PBEsol run on MoNi3Cu4 (#115) finished: unit cell volume (Z = 1) = 91.98 Å³